Calculated properties

| compound | symmetry | method | unit cell volume [Å³] | number of formula units Z |
|---|---|---|---|---|
| Ga2TeSSe | Cc | MACE-MPA-0 (machine-learned potential) | 549.0 | 4 |